First-principles data

Task: estimate the r²SCAN result for Ga2Al5 (space group #166).
Answer: unit cell volume (hexagonal axes, 21 atoms) 350.5 Å³

Q: What does CHGNet 0.3.0 (machine-learned potential) give for HfTaTi2O8 (space group #47)?
A: The unit cell volume (Z = 1) is 139.6 Å³.

Q: What does r2SCAN+U+rVV10 give for Y2V2Si3O12 (space group #142)?
A: The unit cell volume (152 atoms) is 1710 Å³.

Q: What does MACE-MPA-0 (machine-learned potential) give for Sc2ZnSnO6 (space group #187)?
A: The unit cell volume is 125.2 Å³, the number of formula units Z is 1 and the volume per atom is 12.52 Å³.

Task: estimate the r²SCAN result for CaZn2 (space group P63/mmc).
Answer: unit cell volume (Z = 4) 233.6 Å³

Q: What does r²SCAN give for Sc4C2S (space group Cmcm)?
A: The unit cell volume (28 atoms) is 434.3 Å³.

Q: What does PET-OMat-S (machine-learned potential) give for Ni3Co4Al (space group #123)?
A: The unit cell volume is 88.73 Å³, the number of formula units Z is 1 and the volume per atom is 11.09 Å³.

Q: What does r²SCAN give for strontium bismuth niobium oxide (space group #36)?
A: The unit cell volume (56 atoms) is 778.4 Å³ and the volume per atom is 13.90 Å³.

Task: estimate the MACE-MPA-0+D3(BJ) (machine-learned potential) result for aluminum orthovanadate (space group #65).
Answer: unit cell volume 113.6 Å³ and number of formula units Z 2

Q: What does r²SCAN give for MnAuGe (space group #129)?
A: The unit cell volume (Z = 2) is 105.7 Å³.

Q: What does HSE give for Sr6Se2Te3S (space group #8)?
A: The unit cell volume (24 atoms) is 803.5 Å³.

Task: estimate the r²SCAN result for NiIrSi (space group #216).
Answer: unit cell volume 161.2 Å³ and number of formula units Z 4

Task: estimate the PET-OMat-S (machine-learned potential) result for HfZr5Al3N3 (space group #8).
Answer: unit cell volume (Z = 2) 394.3 Å³ and volume per atom 16.43 Å³

Q: What does PBEsol+U give for Ti4Ni4In2BiSb (space group #82)?
A: The unit cell volume is 401.0 Å³, the number of atoms in the cell is 24 and the volume per atom is 16.71 Å³.

Task: estimate the PET-OMat-S+D3(BJ) (machine-learned potential) result for CsSnBi (space group #36).
Answer: unit cell volume (Z = 4) 517.8 Å³ and volume per atom 43.15 Å³

Task: estimate the GGA-PBE result for NiFe7N2 (space group #123).
Answer: unit cell volume (Z = 1) 107.7 Å³ and volume per atom 10.77 Å³

Q: What does r²SCAN give for LaCuSeTe (space group R-3m)?
A: The unit cell volume (hexagonal axes) is 659.9 Å³ and the number of formula units Z is 6.

Task: estimate the PBE+D3(BJ) result for Zr2SSe3 (space group #156).
Answer: unit cell volume (12 atoms) 284.1 Å³

Q: What does TM give for ZrTaTi2 (space group Fm-3m)?
A: The unit cell volume (Z = 4) is 293.9 Å³.

Task: estimate the revPBE result for body-centered cubic tantalum metal.
Answer: unit cell volume 37.14 Å³ and number of atoms in the cell 2

Task: estimate the HSE result for YInGa (space group P3m1) (remark: doubtful: it relaxed to a cell whose proportions differ from the given one's by over 8%).
Answer: unit cell volume (Z = 1) 69.95 Å³

Task: estimate the r²SCAN result for dysprosium monosulfide (space group #225).
Answer: unit cell volume (8 atoms) 166.6 Å³

Q: What does r2SCAN+rVV10 give for MgGe2ZrO5 (space group #156)?
A: The unit cell volume (9 atoms) is 135.9 Å³.

Q: What does GGA-PBEsol give for ZrMg5 (space group #10)?
A: The unit cell volume is 131.3 Å³ and the number of atoms in the cell is 6.

Task: estimate the PET-OMat-S+D3(BJ) (machine-learned potential) result for NaLiAg4Cl6 (space group #65).
Answer: unit cell volume 490.1 Å³, number of atoms in the cell 24 and volume per atom 20.42 Å³

Task: estimate the GGA-PBEsol result for Pt2ZnGe (space group #11).
Answer: unit cell volume (8 atoms) 129.0 Å³ and volume per atom 16.13 Å³

Q: What does r2SCAN+rVV10 give for Rb2Hf3Te6 (space group #12)?
A: The unit cell volume (22 atoms) is 749.5 Å³.

Task: estimate the GGA-PBEsol result for B2SbAs (space group #115).
Answer: unit cell volume (4 atoms) 62.77 Å³ and volume per atom 15.69 Å³

Task: estimate the r²SCAN result for germanium oxide (space group #61).
Answer: unit cell volume 232.9 Å³ and number of atoms in the cell 24

Task: estimate the GGA-PBEsol result for InGa2Al3P6 (space group #8).
Answer: unit cell volume (Z = 2) 506.6 Å³

Task: estimate the HSEsol result for VPt5 (space group #65).
Answer: unit cell volume (12 atoms) 175.3 Å³

Q: What does r2SCAN+D3(BJ) give for Ti3S2SeTe3 (space group #146)?
A: The unit cell volume (hexagonal axes, Z = 3) is 638.4 Å³.